LN-type ZnSnO$_3$ by HSE06 -> assured m*$_{DOS}$,h (HSE06) 7.97 m₀